Simulation summary

- As2 Hf1 Mn4 (P4₂/mnm): SevenNet-l3i5 (machine-learned potential) volume of the unit cell (Z = 2) 191.9 Å³
- As4 Cs1 F1 O6 (Pm): rev-vdW-DF2 volume of the unit cell 239.0 Å³, number of atoms in the cell 12, volume per atom 19.92 Å³
- Au4 Sr5 (P2₁/c): r²SCAN volume of the conventional unit cell (Z = 2) 565.7 Å³
- Bi2 S2 Te1 (R3m): r²SCAN+rVV10 unit cell volume (hexagonal axes) 432.0 Å³, number of atoms in the cell 15, volume per atom 28.80 Å³
- Au3 Cu1 Ge8 Hf4 (I4̄2m): GGA-PBEsol conventional cell volume (Z = 2) 548.4 Å³
- Ba1 Bi1 Br1 Cd1 (P4/nmm): GGA-PBEsol volume of the conventional unit cell (8 atoms) 250.4 Å³
- RbTlF2 (Amm2): r²SCAN volume of the conventional unit cell (8 atoms) 183.3 Å³
- Ba1 Mg1 O8 Pt6 (Pm3̄): GGA-PBE cell volume V (Z = 1) 203.4 Å³
- Ca2 Ga1 N3 Sn1 (C2/m): r²SCAN unit cell volume 425.6 Å³, number of formula units Z 4
- Hf1 Ni1 Rh1 Sc1 (F4̄3m): r²SCAN volume of the unit cell (Z = 4) 262.4 Å³
- In1 Zn2 Zr1 (P4/mmm): r²SCAN cell volume V (Z = 1) 72.40 Å³
- BiCuSeO (P4/nmm): DFT-LDA cell volume V 133.4 Å³, number of atoms in the cell 8
- Hf1 Si2 Ta3 (Fmm2): r²SCAN unit cell volume 397.0 Å³, number of atoms in the cell 24
- O8 Pb3 Si1 (Cmmm): r²SCAN unit cell volume (24 atoms) 295.7 Å³
- AgCuGa2Se4 (I-4): GGA-PBEsol conventional cell volume (16 atoms) 369.0 Å³, volume per atom 23.06 Å³
- Nb1 Ru2 (Fd3̄m): optB86b-vdW unit cell volume 369.3 Å³, number of formula units Z 8
- HfTiNbN3 (P3m1): PET-OMAD-S (machine-learned potential) unit cell volume 62.49 Å³, number of atoms in the cell 6
- Be2 Mg1 S2 Se2 Zn1 (P2): PBEsol+U unit cell volume 148.9 Å³, number of atoms in the cell 8
- In1 La1 Pd1 Pt1 (R3m): r²SCAN unit cell volume (hexagonal axes, 12 atoms) 268.1 Å³
- CsAlThS4 (P21/m): r²SCAN+rVV10 conventional cell volume 389.1 Å³, number of atoms in the cell 14
- 15R-ZnS: Stillinger-Weber (force field) volume of the unit cell (hexagonal axes) 592.5 Å³, number of formula units Z 15
- Ag1 O1 Sc3 (Pm3̄m): r²SCAN cell volume (5 atoms) 84.50 Å³
- Fe1 Ga1 V2 (Ama2): r²SCAN unit cell volume 197.5 Å³, number of atoms in the cell 16, volume per atom 12.34 Å³
- Al3 In2 P5 (I4̄m2): GGA-PBEsol cell volume V 446.1 Å³, number of formula units Z 2